Calculated properties

[r²SCAN+rVV10] K₂Mo₃As₃ [#187]: bulk modulus = 44 GPa
[DFT (r2SCAN)] LaFe₂P₂ [#139]: bulk modulus = 96 GPa